Calculated properties

Al3InP3Sb (space group Pmm2) by LDA => average volume per atom 23.1 Å³ per atom
BeP2Si (space group I-42d), Al atom occupying a Be lattice site by HSE06 => (0/+) level relative to the valence band maximum 1.83 eV, (0/+) level's depth below the conduction band minimum 0.05 eV